Simulation summary

cubic CsNiPO4·6H2O (F-43m); r²SCAN+U; magnetic moment 2.0 μB per formula unit
monoclinic BaYMn2O6 (C2/m); PBE+U; net moment 7.0 μB per formula unit
tetragonal CsMn2SbS (I4mm); r2SCAN; net magnetic moment 0.00 μB per formula unit
KSrNb2O6 (Fm-3m); r2SCAN; net magnetic moment per formula unit 0.00 μB
trigonal YNiTiS5 (P3); r²SCAN+rVV10; net moment 0.00 μB/formula unit
tetragonal FeNi3Al4 (P4/mmm); r2SCAN; net magnetic moment 0.00 μB/formula unit
monoclinic MnSiO3 (C2/c); r2SCAN; total spin moment 0.00 μB per formula unit
tetragonal AcIr2In2 (P4/nmm); r²SCAN+rVV10; net magnetic moment 0.00 μB per formula unit
Fe2CoPt (P-6m2); r2SCAN (remark: another spin order may be lower); magnetic moment 7.79 μB/formula unit
Cd2NiC10N4O8H14Cl4 (P-1); r2SCAN (remark: another spin order may be lower); net moment 2.00 μB/formula unit
monoclinic Ba2Sr2BeO5 (C2/m); r2SCAN; net magnetic moment 0.00 μB per formula unit
Tl3CoCl5 (P2221); r²SCAN+U+rVV10; total magnetic moment per formula unit 0.00 μB